Simulation summary

Q: What does r2SCAN and r2SCAN+rVV10 give for tetragonal Rb$_{4}$OBr$_{2}$ in No. 139?
A: The total (electronic + ionic) dielectric constant is 9.

Task: estimate the r2SCAN result for rhombohedral SrUO$_{4}$.
Answer: total (electronic + ionic) dielectric constant 19